Computed values

formula	symmetry	system	theory	lowest zone-center optical phonon frequency (negative if imaginary) [1/cm]	mean linear expansion coefficient α at 300 K [10⁻⁶/K]	mode-averaged Grüneisen parameter at T = 300 K	heat capacity at 300 K under constant pressure [J/(mol K)]	third-law entropy at 298.15 K [J/(mol K)]	expt.
rhombohedral Sb	R-3m	at 1 GPa	DFT (PBEsol)	81.67	9.152	0.956	24.75	45.60	Sb (R-3m) at ambient pressure: heat capacity = 25.5 J/(mol K) (standard conditions); Sb (metal, R-3m) at ambient pressure: standard entropy = 45.69 J/(mol K) (298 K); Sb (rhombohedral, R-3m) at ambient pressure: linear thermal expansion coefficient = 11 10⁻⁶/K (298 K); Sb (trigonal, R-3m) at ambient pressure: Grüneisen parameter = 0.92 (298 K)